Calculated properties

formula	space group	theory	result
La8CoGa3	P63mc, no. 186	r²SCAN	electrons per atom (filled shells, Ga 4s) 1.2; band centre from the Fermi level (filled shells, Ga 4s) -5.88 eV; electrons per atom (filled shells, Ga 4p) 2.2; band centre from the Fermi level (filled shells, Ga 4p) -1.38 eV
NiSbO(PO4)2	Pnma	r²SCAN+U	electrons per atom (filled shells, P 3p) 1.0; band centre from the valence band top (filled shells, P 3p) -5.24 eV; electrons per atom (filled shells, O 2p) 5.0; band centre from the valence band top (filled shells, O 2p) -2.99 eV
La12Si5Bi	Immm, no. 71	r²SCAN	electrons per atom (filled shells, La 5d) 2.2; band centre from the Fermi level (filled shells, La 5d) -1.47 eV; electrons per atom (filled shells, La 4f) 0.1; band centre from the Fermi level (filled shells, La 4f) -1.25 eV; electrons per atom (filled shells, Si 3p) 2.8; band centre from the Fermi level (filled shells, Si 3p) -2.16 eV
NdRh3Si2	P6/mmm	r²SCAN	electrons per atom (filled shells, Nd 5d) 2.1; band centre from the Fermi level (filled shells, Nd 5d) -2.90 eV; electrons per atom (filled shells, Rh 4d) 8.4; band centre from the Fermi level (filled shells, Rh 4d) -3.14 eV; electrons per atom (filled shells, Si 3p) 2.7; band centre from the Fermi level (filled shells, Si 3p) -4.23 eV
VFeCoGe	F-43m, no. 216	r²SCAN	electrons per atom (filled shells, Ge 4s) 1.4; band centre from the Fermi level (filled shells, Ge 4s) -10.39 eV; electrons per atom (filled shells, Ge 4p) 3.3; band centre from the Fermi level (filled shells, Ge 4p) -4.74 eV
CsBr3	Pnma	r²SCAN+rVV10	electrons per atom (filled shells, Cs 5p) 6.0; band centre from the valence band top (filled shells, Cs 5p) -6.58 eV; electrons per atom (filled shells, Br 4p) 5.3; band centre from the valence band top (filled shells, Br 4p) -1.50 eV
Co3Ni2	R-3m, no. 166	r²SCAN	electrons per atom (filled shells, Co 3d) 7.8; band centre from the Fermi level (filled shells, Co 3d) -2.85 eV; electrons per atom (filled shells, Ni 3d) 8.8; band centre from the Fermi level (filled shells, Ni 3d) -2.40 eV
Nd3Ru2Ge2	Pbcm, no. 57	r²SCAN	electrons per atom (filled shells, Nd 5d) 2.1; band centre from the Fermi level (filled shells, Nd 5d) -2.12 eV; electrons per atom (filled shells, Ru 4d) 7.5; band centre from the Fermi level (filled shells, Ru 4d) -1.92 eV; electrons per atom (filled shells, Ge 4s) 1.3; band centre from the Fermi level (filled shells, Ge 4s) -8.68 eV
Ba2Rh3	Cmce, no. 64	r²SCAN	electrons per atom (filled shells, Ba 5p) 5.9; band centre from the Fermi level (filled shells, Ba 5p) -13.39 eV; electrons per atom (filled shells, Rh 4d) 8.5; band centre from the Fermi level (filled shells, Rh 4d) -1.94 eV
W6Mo	R-3	r²SCAN	electrons per atom (filled shells, W 5d) 4.9; band centre from the Fermi level (filled shells, W 5d) -3.24 eV; electrons per atom (filled shells, Mo 4d) 5.2; band centre from the Fermi level (filled shells, Mo 4d) -3.13 eV
Rb2PdSb2	Cmcm	r²SCAN+rVV10	electrons per atom (filled shells, Sb 5p) 3.8; band centre from the valence band top (filled shells, Sb 5p) -1.73 eV
Hg3H2As2O8	C2/c, no. 15	r²SCAN+rVV10	electrons per atom (filled shells, As 4p) 1.2; band centre from the valence band top (filled shells, As 4p) -5.31 eV; electrons per atom (filled shells, O 2p) 5.0; band centre from the valence band top (filled shells, O 2p) -3.16 eV
Mo3As7	Im-3m, no. 229	r²SCAN	electrons per atom (filled shells, Mo 4d) 5.4; band centre from the Fermi level (filled shells, Mo 4d) -2.25 eV; electrons per atom (filled shells, As 4s) 1.6; band centre from the Fermi level (filled shells, As 4s) -10.65 eV; electrons per atom (filled shells, As 4p) 3.3; band centre from the Fermi level (filled shells, As 4p) -3.02 eV
Bi2AlS4Cl	C2/m, no. 12	r²SCAN+rVV10	electrons per atom (filled shells, Bi 6s) 1.9; band centre from the valence band top (filled shells, Bi 6s) -9.76 eV; electrons per atom (filled shells, Bi 6p) 2.1; electrons per atom (filled shells, Al 3p) 1.7; electrons per atom (filled shells, S 3p) 4.6; band centre from the valence band top (filled shells, S 3p) -2.38 eV
SmAuBi2	P4/nmm, no. 129	r²SCAN+rVV10	electrons per atom (filled shells, Bi 6p) 3.4; band centre from the Fermi level (filled shells, Bi 6p) -2.95 eV
Ta6Cr5Mn	Immm, no. 71	r²SCAN	electrons per atom (filled shells, Ta 5d) 4.0; band centre from the Fermi level (filled shells, Ta 5d) -2.26 eV; electrons per atom (filled shells, Cr 3d) 5.2; band centre from the Fermi level (filled shells, Cr 3d) -1.59 eV; electrons per atom (filled shells, Mn 3d) 5.9; band centre from the Fermi level (filled shells, Mn 3d) -1.67 eV
Gd3Mg3TlIn2	P-62m, no. 189	r²SCAN	electrons per atom (filled shells, Gd 5d) 2.2; band centre from the Fermi level (filled shells, Gd 5d) -1.79 eV; electrons per atom (filled shells, Gd 4f) 7.0; band centre from the Fermi level (filled shells, Gd 4f) -5.91 eV; electrons per atom (filled shells, Tl 6s) 1.5; band centre from the Fermi level (filled shells, Tl 6s) -7.45 eV
Ag6TeS2	C2/c	r²SCAN	electrons per atom (filled shells, S 3p) 4.9; band centre from the valence band top (filled shells, S 3p) -3.39 eV
CaRh3Ga2	P6/mmm, no. 191	r²SCAN	electrons per atom (filled shells, Rh 4d) 8.5; band centre from the Fermi level (filled shells, Rh 4d) -2.14 eV; electrons per atom (filled shells, Ga 4s) 1.2; band centre from the Fermi level (filled shells, Ga 4s) -6.88 eV; electrons per atom (filled shells, Ga 4p) 2.1; band centre from the Fermi level (filled shells, Ga 4p) -3.23 eV
Sr4InO5	I4, no. 79	r²SCAN	electrons per atom (filled shells, In 5s) 1.2; band centre from the Fermi level (filled shells, In 5s) -4.68 eV; electrons per atom (filled shells, In 5p) 1.0; band centre from the Fermi level (filled shells, In 5p) -4.04 eV; electrons per atom (filled shells, O 2p) 5.3; band centre from the Fermi level (filled shells, O 2p) -3.36 eV
CoPd3In2Se6	P-3m1, no. 164	r²SCAN	electrons per atom (filled shells, In 5p) 1.3; electrons per atom (filled shells, Se 4p) 4.4; band centre from the Fermi level (filled shells, Se 4p) -3.67 eV
(NH4)2FeCl5·H2O	Pnma, no. 62	r²SCAN+U+rVV10	electrons per atom (filled shells, N 2p) 4.2; band centre from the valence band top (filled shells, N 2p) -7.57 eV; electrons per atom (filled shells, H 1s) 0.4; band centre from the valence band top (filled shells, H 1s) -7.60 eV; electrons per atom (filled shells, Fe 3d) 5.7; band centre from the valence band top (filled shells, Fe 3d) -5.84 eV
Rb2CeCl4F2	C2/m, no. 12	r²SCAN+rVV10	electrons per atom (filled shells, Rb 4p) 6.0; band centre from the valence band top (filled shells, Rb 4p) -8.21 eV; electrons per atom (filled shells, Ce 5d) 1.4; band centre from the valence band top (filled shells, Ce 5d) -2.32 eV; electrons per atom (filled shells, Ce 4f) 0.9; band centre from the valence band top (filled shells, Ce 4f) -1.38 eV
Pd4Au5Ga	C2/m, no. 12	r²SCAN	electrons per atom (filled shells, Ga 4p) 2.1; band centre from the Fermi level (filled shells, Ga 4p) -4.20 eV